First-principles data

AlCoGa4 [I4/mcm], neutral gallium-on-aluminum antisite, calculated in a cell of 24 atoms by LDA → density of states within about 0.4 eV of the Fermi level 0.387 states/eV per atom
barysilite (MnO21Pb8Si6) by r2SCAN+U shifted to the HSE06 gap → onset of direct absorption at 1 per μm 4.51 eV, calculated onset above band gap 0.74 eV, onset of direct absorption at 10 per μm 5.20 eV, direct absorption at 589 nm 0.00 per μm, efficiency of an ideal solar cell 0.5 μm thick by direct absorption 0.0 %
ScCu5Sn2 [P4/mmm] by r2SCAN → electrons per atom (filled shells, Sn 5p) 3.5, band centre from the Fermi level (filled shells, Sn 5p) -3.78 eV
Cd4S2SeTe [Cm] by PBEsol → volume 27.7 Å³/atom
BaF6HgLi [P312] by r2SCAN → formation energy -2.60 eV/atom
body-centered cubic W(110) covered by TiRe(110) by r2SCAN+rVV10 → work of separation 7.39 J/m², shortest distance across 2.64 Å, contact potential -0.218 eV
F6In2Zr [C2/m], (001)-oriented surface, top layer In, then 2 F, from the bulk band edges by HSE06 → surface electron affinity 2.28 eV
AlMnRuW [F-43m] by r2SCAN → states at the Fermi level per eV per atom of its element (W 5d) 0.15, states at the Fermi level per eV per atom of its element (Mn 3d) 0.26, states at the Fermi level per eV per atom of its element (Ru 4d) 0.11, states at the Fermi level per eV per atom of its element (Al 3p) 0.025
Ta2NbC2 [C2/c] by r2SCAN → interband ε2 (0.5 eV) 32, interband ε2 (0.75 eV) 26, interband ε2 (1 eV) 22, interband ε2 (1.25 eV) 21, interband ε2 (1.5 eV) 23, interband ε2 (2 eV) 22
MgPt6Zn5 [Immm] by r2SCAN → mean Bader basin volume (Mg) 4.9 Å³, mean Bader basin volume (Pt) 19.2 Å³, mean Bader basin volume (Zn) 10.3 Å³
Hf2Ir3Si4 [Cmce] by r2SCAN → volume 15.0 Å³/atom
ordered Sr2.5Ca0.5As2 [Immm] by r2SCAN+rVV10 → elastic constant (C11) 67.0 GPa, elastic constant (C12) 21.5 GPa, elastic constant (C13) 21.3 GPa, elastic constant (C22) 68.2 GPa, elastic constant (C23) 18.0 GPa, elastic constant (C33) 67.3 GPa
NiScZn4 [Pmma] by r2SCAN → plasma frequency 4.30 eV, rms Fermi velocity 5.13 ×10⁵ m/s, resistivity times mean free path 14.5 ×10⁻¹⁶ Ω m², lowest plasma frequency 3.14 eV, highest plasma frequency 5.60 eV, resistivity times mean free path along best axis 9.16 ×10⁻¹⁶ Ω m²
MnPdAs [P21/m] by r2SCAN → formation energy -0.34 eV/atom
NSb3Zr5 [P6_3/mcm] by r2SCAN → net magnetic moment 0.00 μB/atom
Cs4TlI4Cl [I4], +1.6% uniaxial strain along [100] by r2SCAN → lowest optical phonon at the zone centre (negative if imaginary) 23.48 cm⁻¹
Mg45Nd12Sc [R3m], compare: mixture by BEEF-vdW → formation energy in BEEF-vdW -0.073 eV per atom, spread of the formation energy over BEEF-vdW's ensemble 0.027 eV per atom, spread of the energy above the mixture of its competing phases 15 meV per atom, share of the ensemble in which it lies below the mixture of its competing phases 2 %
magnesium boronitride [P4/mmm], optimization started from an orthorhombic Pmmm cell by r2SCAN → lowest optical phonon at the zone centre (negative if imaginary) 153.4 cm⁻¹, mean lattice thermal conductivity at 300 K 17.04 W/(m K), lattice thermal conductivity across the c axis at 300 K 19.11 W/(m K), mean lattice thermal conductivity at 300 K with a single isotope of each element 17.57 W/(m K)
IrNi7 [Fm-3m] by PBEsol+DMFT (remark: doubtful: differences from other cells or methods may come from unequal k-meshes, smearings or other settings) → largest lasting moment of a d shell in the paramagnet 0.450 μB, mass enhancement of the quasiparticles 1.936
AlBiMgTe2Zn [P3m1] by HSE06 → calculated least direct gap 1.19 eV
HgSSn [P2_1/m] by mTASK → calculated band gap 0.00 eV
Ni3Pt12Ru [P4/mmm] by r2SCAN → states at Fermi level with spin-orbit coupling 1.25 per eV per atom, cohesive energy with spin-orbit coupling 5.14 eV/atom
Sb2TeY4 [I-42d] by r2SCAN+rVV10 → plasma frequency 1.88 eV, rms Fermi velocity 2.37 ×10⁵ m/s, resistivity times mean free path 34.2 ×10⁻¹⁶ Ω m², lowest plasma frequency 1.84 eV, highest plasma frequency 1.96 eV, resistivity times mean free path along best axis 31.7 ×10⁻¹⁶ Ω m²
C14H8F16I2N2 [P-1] by r2SCAN+rVV10 → electrons per atom (filled shells, C 2p) 2.2, band centre from the valence band top (filled shells, C 2p) -5.44 eV, electrons per atom (filled shells, H 1s) 0.7, band centre from the valence band top (filled shells, H 1s) -4.24 eV, electrons per atom (filled shells, N 2p) 3.6, band centre from the valence band top (filled shells, N 2p) -2.18 eV